Calculated properties

r2SCAN gives monoclinic Ca4Ni3(CN)2C (space group C2/m) a unscreened plasma energy of free electrons of 1.71 eV, a least unscreened plasma energy over polarisations of 1.02 eV, a lowest plasmon of 14.07 eV, a sunlight absorbed by an opaque piece of 58 %, a daylight through a 10 nm film of 52 % and a width of hyperbolic range of 0.40 eV.
r2SCAN predicts that rhombohedral Ca3ZnSc3S8 (space group R-3m) has a mean Bader basin volume (Ca) of 13.0 Å³, a mean Bader basin volume (Zn) of 11.4 Å³, a mean Bader basin volume (Sc) of 10.4 Å³ and a mean Bader basin volume (S) of 29.0 Å³.
r2SCAN predicts that tetragonal CaCo2SiB (space group I4mm) has a mean Bader basin volume (Ca) of 12.6 Å³, a mean Bader basin volume (Co) of 13.3 Å³, a mean Bader basin volume (Si) of 17.1 Å³ and a mean Bader basin volume (B) of 12.1 Å³.
r2SCAN predicts that rhombohedral ThMgIr2H6 (space group R-3m) has a field gradient Vzz (Th) of -26.0 ×10²¹ V/m², a field gradient's asymmetry (Th) of 0.00, a quadrupole coupling size (Th) of 1952 MHz, a highest NQR line (Th) of 586 MHz, a field gradient Vzz (Mg) of 2.37 ×10²¹ V/m² and a field gradient's asymmetry (Mg) of 0.00.